r²SCAN predicts that InSb (Pa-3) has a unit-cell volume (16 atoms) of 512.9 Å³.
MACE-MPA-0 (machine-learned potential) gives NpLi3S4 (Pmmm, #47) a unit-cell volume of 154.4 Å³ and a number of formula units Z of 1.
r2SCAN+rVV10 gives YCmCl6 (C2, #5) a unit-cell volume of 493.6 Å³ and a number of atoms in the cell of 16.
MACE-MPA-0 (machine-learned potential) predicts that CdCaC2O6 (R-3, #148) has a conventional cell volume (hexagonal axes, Z = 3) of 370.8 Å³.
PBEsol gives CuAg4CoW2 (P4/mmm, #123) a unit cell volume of 120.1 Å³ and a number of atoms in the cell of 8.
PBEsol gives MgSbO3 (R-3, #148) a volume of the unit cell (hexagonal axes, 30 atoms) of 371.3 Å³.
PBE+D3(BJ) gives GaSb a unit-cell volume (8 atoms) of 234.9 Å³ and a volume per atom of 29.36 Å³.
PBE+D3(BJ) gives TaSbCl (P3m1) a unit-cell volume of 64.08 Å³ and a number of atoms in the cell of 3.
rev-vdW-DF2 predicts that CrWP2Cl2 (P-6m2, #187) has a volume of the unit cell of 97.65 Å³, a number of atoms in the cell of 6 and a volume per atom of 16.28 Å³.
r2SCAN+U predicts that YMnO5B (P-1, #2) has a unit cell volume of 173.0 Å³ and a number of formula units Z of 2.
PBEsol predicts that NaLi3Se2 (P-4m2) has a unit cell volume of 118.8 Å³ and a number of formula units Z of 1.
r2SCAN+U predicts that MnMgP4O12 (C2/c, #15) has a unit cell volume of 884.9 Å³, a number of formula units Z of 4 and a volume per atom of 12.29 Å³.
PBE predicts that Mg6SiO8 (P6_3mc, #186) has a volume of the unit cell (Z = 2) of 445.0 Å³ and a volume per atom of 14.83 Å³.
r2SCAN+rVV10 gives PdK2I2Br2 (Pmm2, #25) a conventional cell volume (7 atoms) of 255.0 Å³ and a volume per atom of 36.43 Å³.
optB88-vdW predicts that InCuTe2 (R3m, #160) has a unit cell volume (hexagonal axes) of 372.4 Å³, a number of formula units Z of 3 and a volume per atom of 31.03 Å³.
PBE predicts that VNb2TaS8 (Cmmm) has a unit cell volume of 478.7 Å³ and a number of formula units Z of 2.
r²SCAN gives ordered Sn0.25Si0.75O2 (C2/m, #12) a volume of the conventional unit cell of 210.7 Å³ and a number of atoms in the cell of 24.
PBE predicts that Cs2ZrF4I2 (P4/mmm) has a cell volume V (Z = 1) of 263.4 Å³.
r²SCAN gives Be2SiO4 (I-4) a cell volume V (14 atoms) of 119.6 Å³.
TM predicts that VAlO4 (Fd-3m, #227) has a unit cell volume of 529.1 Å³ and a number of formula units Z of 8.
PET-OMAD-S (machine-learned potential) gives MgSn3 (P63/mmc) a unit-cell volume of 198.8 Å³ and a number of formula units Z of 2.
PBEsol predicts that Pb2HgI4 (C2/m, #12) has a unit cell volume (14 atoms) of 657.1 Å³.
PBEsol gives layered hexagonal ScN a unit cell volume of 52.52 Å³ and a number of atoms in the cell of 4.
BEEF-vdW predicts that Sb4TeSe5 (Cm, #8) has a unit cell volume of 614.5 Å³ and a number of formula units Z of 2.
r2SCAN+rVV10 predicts that Hg3Te2Br2 (I2_13, #199) has a conventional cell volume of 877.5 Å³ and a number of formula units Z of 4.
MACE-MPA-0 (machine-learned potential) gives MnScSi (P4/nmm, #129) a unit cell volume (Z = 2) of 96.81 Å³.
PET-OMat-S (machine-learned potential) gives NiPtFeMo (P4mm, #99) a conventional cell volume of 54.09 Å³ and a number of atoms in the cell of 4.
LDA predicts that Y2SiS (I41/amd) has a cell volume V (16 atoms) of 345.1 Å³.
PBEsol gives Ga2InP3 (Cc, #9) a cell volume of 521.5 Å³, a number of formula units Z of 4 and a volume per atom of 21.73 Å³.
PBEsol gives AsP3 (R3, #146) a cell volume V (hexagonal axes) of 231.1 Å³ and a number of formula units Z of 3.
TM predicts that ScPt2Ga (P4/mmm) has a unit cell volume (4 atoms) of 64.21 Å³.
SevenNet-0 (machine-learned potential) predicts that ordered Sn0.5Ge0.5O2 (Cmmm, #65) has a cell volume (12 atoms) of 133.8 Å³.